Computed values

When monoclinic InGaSe₂Te (Cm) is calculated with HSE06+D3(BJ), the DOS within ~0.2 eV of EF is 0.066 states/eV per atom.

When monoclinic C₁₃H₁₁N₃O₃ (Pc) is calculated with r²SCAN+rVV10, the mean C Bader volume is 10.2 Å^3, the mean H Bader volume is 5.6 Å^3, the mean O Bader volume is 16.8 Å^3 and the mean N Bader volume is 10.7 Å^3.

We ran r²SCAN+rVV10 on rhombohedral PbRhF₆ (R3̄m) and found that its DOS within ~0.2 eV of EF is 0.689 states/eV per atom, its spin polarization near the Fermi level is -99.17 % and its maximum spin magnetic moment on a single atom is 0.662 Bohr magnetons.

When monoclinic Ba₃SrAg₄S₆ (Cm) (using the Ba₃SrAg₄Se₆ cell parameters) is calculated with HSE06 hybrid DFT, the mean NN distance is 2.816 angstrom and the average S-site bond length (first coordination sphere) is 2.885 angstrom.

When Y4Fe2Ga5 (P2/m) is calculated with r2SCAN meta-GGA, the closest Fe–Fe contact distance is 2.14 angstrom, the shortest Fe–Ga bond length is 2.40 angstrom, the closest Ga–Ga contact distance is 2.51 angstrom, the shortest Y–Ga bond length is 3.01 angstrom and the shortest Y–Fe bond length is 3.04 angstrom.

We ran GGA-PBEsol on tetragonal GaAl₄N₂Sb₃ (I4̄m2) and found that its cell volume per atom is 19 A^3/atom.

We ran r²SCAN with spin–orbit coupling on CB electrons in triclinic MgGaAlTe₃Se (P1) and found that its thermopower S with 1e+18 carriers/cm³ at 600 K is -490 μV/K, its thermopower S with 1e+19 carriers/cm³ at 600 K is -297 μV/K, its thermopower S with 1e+20 carriers/cm³ at 600 K is -143 μV/K and its thermopower S with 1e+21 carriers/cm³ at 600 K is -66 μV/K.

When a substitutional Pm impurity at the Ga site in rhombohedral GaAlF₆ (R3̄) (under the most favorable growth conditions for the defect) is calculated with r²SCAN with HSE06 band edges (remark: further charges may be stable), the E_form at the VBM (q = 0) is 1.67 eV, the E_form at the VBM (q = -1) is 10.46 eV and the E_form at the VBM (q = -2) is 18.82 eV.